ScTa<sub>3</sub>N<sub>6</sub> (space group P6<sub>3</sub>22, hexagonal) by r²SCAN -> ΔH<sub>f</sub> -1.04 eV per atom
half-Heusler LiZnN by r2SCAN with spin–orbit coupling (remark: The undoped crystal's own electrons and holes change the coefficient by 10 μV/K or more up to 10¹⁸ per cm³ at 900 K, and the second set's often at heavier doping and lower temperature too. Those values hang on the gap, and on giving electrons and holes the same relaxation time. r2SCAN usually makes a gap too narrow. HSE06 gives these bands a gap of 1.90 eV) -> undoped Seebeck coefficient at 600 K -569 μV/K, undoped Seebeck coefficient at 900 K -349 μV/K